TlAsO₂ [Cc] by rev-vdW-DF2 -> cell volume 305.6 Å³, number of atoms in the cell 16, volume per atom 19.10 Å³
BaCuGe₃ [I4mm] by r2SCAN -> cell volume (10 atoms) 211.9 Å³, volume per atom 21.19 Å³
TiCoNiGe [I-4m2] by r2SCAN -> cell volume (8 atoms) 98.80 Å³, volume per atom 12.35 Å³
Fe₅Co₂Ge [I4/mmm] by SevenNet-0 (machine-learned potential) -> cell volume (16 atoms) 176.5 Å³
MnFe2Co [I4/mmm] by r2SCAN -> cell volume 93.92 Å³, number of atoms in the cell 8, volume per atom 11.74 Å³
SnPtTe4 [Imma] by SG4 -> cell volume (24 atoms) 713.2 Å³
Ga₂SeTe₂ [Cc] by PBEsol -> cell volume (20 atoms) 579.2 Å³
ZrW₂SSe₅ [Cm] by r2SCAN+rVV10 -> cell volume (Z = 2) 398.4 Å³, volume per atom 22.14 Å³
BeZn₃STe₃ [R3m] by r2SCAN+D3(BJ)-ATM -> cell volume (hexagonal axes, 24 atoms) 583.2 Å³
LaCaSi₄ [P6/mmm] by LDA -> cell volume (Z = 1) 119.0 Å³
BaCuMnSe₃ [Cmcm] by MACE-MPA-0 (machine-learned potential) -> cell volume 567.1 Å³, number of atoms in the cell 24
Y₅Pt₂Bi [I4/mcm] by PBE -> cell volume (Z = 4) 845.8 Å³, volume per atom 26.43 Å³
Pt2PdNiSi4 [Pm] by PBE -> cell volume 116.3 Å³, number of atoms in the cell 8
NiWAs₂ [P6₃/mmc] by PBEsol -> cell volume 119.5 Å³, number of formula units Z 2
Sc₄Cu₃Au [Im-3m] by r2SCAN -> cell volume (16 atoms) 283.5 Å³, volume per atom 17.72 Å³
BeCuGaTe₃ [Cm] by SevenNet-0+D3(BJ) (machine-learned potential) -> cell volume (Z = 2) 300.5 Å³